First-principles data

formula; space group; method; result
Ti₂Mn₃Si(112̄2); P6₃/mmc; DFT-r2SCAN; surface energy 2.16 J/m²
Y₃Rh₃Ga₈; Immm; DFT-r2SCAN; "plasma frequency 3.05 eV; rms Fermi velocity 3.49 ×10⁵ m/s; resistivity times mean free path 20.7 ×10⁻¹⁶ Ω m²; lowest plasma frequency 2.27 eV; highest plasma frequency 3.49 eV; resistivity times mean free path along best axis 16.7 ×10⁻¹⁶ Ω m²"